Calculated properties

Compound	Symmetry	System	Functional	Result
hexagonal V₃S₄	P6₃/m	600 K	DFT (r2SCAN)	size of cubic forces relative to harmonic forces in per cent for classical thermal motion 24; 4ph percentage of the scattering rate of heat-carrying modes 15; coherence contribution to lattice thermal conductivity in percent 10
tetragonal RhIr₂Cu	P4mm	-	DFT (r2SCAN)	per-atom electron population of the occupied Rh(4d) states 8.3; DOS-weighted average of E − EF over occupied Rh 4d states -2.87 eV; per-atom electron population of the occupied Ir(5d) states 7.9; DOS-weighted average of E − EF over occupied Ir 5d states -3.84 eV; per-atom electron population of the occupied Cu(3d) states 9.7; DOS-weighted average of E − EF over occupied Cu 3d states -2.86 eV
orthorhombic MgHfPt₂	Cmcm	-	DFT (r2SCAN)	real part of the dielectric function at 633 nm -9.8; imaginary part of the dielectric constant at a wavelength of 633 nm 9.4
triclinic C₇H₈Cl₃N₄ORe	P1̄	-	r2SCAN+rVV10	formation enthalpy -0.24 eV atom⁻¹
monoclinic Bi₂CoO₅	C2/c	-	r2SCAN+U	nearest-neighbour Co–O distance 1.81 Å; nearest-neighbour Bi–O distance 2.17 Å
monoclinic YSc₃In₂N₆	C2	V_{N} (q = 0) defect (site 3 of 3), 36-atom supercell	DFT (PBEsol)	theoretical largest gap near EF 0.804 eV; theoretical gap between the highest occupied and lowest unoccupied levels 0.000 eV
Zr3Ru4In	Im-3m	-	r2SCAN+Gutzwiller	mass enhancement in the Gutzwiller approximation 1.03; Gutzwiller linear specific-heat coefficient γ per f.u. 5.7 mJ/(mol K²); Gutzwiller rms local moment √⟨m_z²⟩ at the most magnetic site 1.40 Bohr magnetons
rhombohedral ordered In₀.₅Al₀.₅Sb	R3m	Hᵢ defect, at the chemical potential limit most favorable to the defect	r2SCAN+rVV10 with HSE06 band edges	E_form at the VBM (q = +1) 1.56 eV; E_form at the VBM (q = -1) 2.19 eV
monoclinic Pt₂Sb	C2/m	-	DFT (r2SCAN)	real part of the dielectric function at 633 nm -7.3; imaginary part of the dielectric constant at a wavelength of 633 nm 22
K2VAs2	Ibam	at 300 K	r2SCAN+rVV10	size of cubic forces relative to harmonic forces in per cent for classical thermal motion 21; 4ph percentage of the scattering rate of heat-carrying modes 11; coherence contribution to lattice thermal conductivity in percent 5
hexagonal NiPdAs	P6̄2m	-	DFT (r2SCAN)	⟨V_Bader⟩(Ni) 11.0 Å³; ⟨V_Bader⟩(Pd) 15.5 Å³; ⟨V_Bader⟩(As) 14.9 Å³
orthorhombic BeGeAsP	I2₁2₁2₁	(011) face, terminated by half a plane of As, with Be beneath, from the bulk band edges	DFT (r2SCAN)	E_vac − E_CBM 3.77 eV
orthorhombic Hg₂CdS₃	Cmc2₁	300 K	r2SCAN+rVV10	heat-carrier mean free path (median) 4.9 nm; κ-weighted median phonon speed 1.3 km s⁻¹; κ-weighted median phonon relaxation time 3.5 ps
tetragonal Ru₂VIn	P4/mmm	-	DFT (r2SCAN)	unscreened plasma energy of the conduction electrons 3.05 eV; minimum Drude plasma frequency over polarization directions 2.04 eV; lowest plasmon energy ħω_pl 14.35 eV; solar-weighted absorptance of an optically thick sample 42 %; luminous transmittance of a 10 nm thick film 12 %; bandwidth of hyperbolic dispersion 0.00 eV
Sc2TeSe	R-3m	-	DFT (r2SCAN)	nearest-neighbour Sc–Se distance 2.69 Å; nearest-neighbour Sc–Te distance 3.00 Å
rhombohedral Ca₄Zn₂In	R3̄m	-	DFT (r2SCAN)	mean Bader effective charge QB of Ca 1.24 e; mean Bader effective charge QB of Zn -1.71 e; mean Bader effective charge QB of In -1.53 e